Computed values

Q: What does r²SCAN give for monoclinic Mn2Na2SiSe6 [No. 12]?
A: The magnetization M is 0.73 Bohr magnetons per atom.

Task: estimate the r²SCAN result for ZnAlPSe [R3m].
Answer: electron effective mass in the ab plane 0.37 m_e and m_e* along c 0.39 m_e

Q: What does r2SCAN+rVV10 give for PmBiO2Br2 [P4mm]?
A: The volume is 20.4 Å³ per atom.

Task: estimate the HSE06 result for a H_i center in cubic ZnMg3S4 [No. 215].
Answer: (−/+) level relative to the valence band maximum 2.52 eV and (−/+) level's depth below the conduction band minimum 1.58 eV

Q: What does r2SCAN+rVV10 give for a film of hexagonal ZnO (10-10) on tetragonal Zr3GeO8 (001)?
A: The interface separation energy is 1.39 J/m^2, the smallest cross-interface atomic separation is 1.95 Å and the interfacial dipole energy is -0.68 eV.

Task: estimate the r²SCAN result for Zn2Ga2O5 [R3m].
Answer: enthalpy of formation -1.84 eV/atom

Q: What does HSE06 give for K3Pm2SmTe6 [C2/m] (remark: 4f levels left out)?
A: The theoretical minimum direct band gap is 2.46 eV, the theoretical band gap including spin-orbit coupling is 1.57 eV and the theoretical lowest direct energy gap with spin–orbit effects is 2.34 eV.

Q: What does r²SCAN give for orthorhombic IrZrHf2N [No. 63]?
A: The C_abs/V of a small sphere in water (400–700 nm) is 16 μm²/μm³ and the C_abs/V of a small sphere in water (700–1350 nm) is 4.8 μm²/μm³.

Task: estimate the r²SCAN result for orthorhombic Bi2FrF7 [No. 65].
Answer: VB1–VB2 splitting 0.89 eV

Q: What does HSE06 give for the (1 1 0) face of double perovskite MoNiBa2O6 (top layer 2 O, then Ba2NiMoO2, from the bulk band edges)?
A: The conduction band minimum below the vacuum level is 3.32 eV.

Q: What does r2SCAN shifted to the HSE06 gap give for tetragonal Cu2LiNaCl4 [No. 121]?
A: The index of refraction at 589 nm for light polarized perpendicular to the c-axis is 1.78 and the index of refraction for c-polarized light (589 nm) is 1.73.

Q: What does r2SCAN+rVV10 give for amorphous Al62Hf38 oxynitride with 19% N (remark: a learned potential made the glass)?
A: The minimum thermal conductivity at room temperature (Cahill-Pohl model) is 1.1 W/m·K, the high-temperature limit of the Cahill-Pohl minimum thermal conductivity is 1.3 W/m·K, the longitudinal sound velocity is 5.95 km s⁻¹ and the S-wave velocity is 3.16 km s⁻¹.

Q: What does r2SCAN+rVV10 and r2SCAN give for monoclinic AuAgBaGeS4 [No. 5] (remark: signs depend on the cell's orientation)?
A: The piezoelectric matrix element e14 (stress-charge form) is 0.13 C/m², the piezoelectric matrix element e16 (stress-charge form) is 0.16 C/m², the piezoelectric matrix element e21 (stress-charge form) is -0.01 C/m², the piezoelectric matrix element e22 (stress-charge form) is -0.09 C/m², the piezoelectric matrix element e23 (stress-charge form) is 0.08 C/m² and the piezoelectric matrix element e25 (stress-charge form) is 0.05 C/m².

Q: What does r2SCAN+rVV10 give for a film of cubic TaC (100) on pyrite-type PtAs2 (100) (remark: this method failed a lab check: work of separation)?
A: The interface separation energy is 1.87 J/m^2.

Q: What does r²SCAN give for Mg6AgGa5 [Cmmm]?
A: The bare intraband plasma frequency ħω_p is 7.94 eV, the minimum unscreened ħω_p over polarizations is 7.71 eV, the energy of the lowest plasmon mode is 12.88 eV, the −Re(ε)/Im(ε) at a wavelength of 633 nm is 1.4, the absorptance averaged over the solar spectrum in the opaque limit is 17 % and the VLT (10 nm film) is 19 %.

Task: estimate the r2SCAN+U result for orthorhombic NpLiNaO4 [No. 74].
Answer: enthalpy of formation -2.63 eV/atom